GeTeSe glass (atomic ratio Ge:Te:Se = 22:38:40)
functional: r²SCAN with HSE06's shift
remark: a learned potential made the glass
refractive index (1550 nm): 3.076

GeAsSe glass (atomic ratio Ge:As:Se = 32:13:55)
functional: r²SCAN with HSE06's shift
remark: a learned potential made the glass
refractive index (1550 nm): 2.890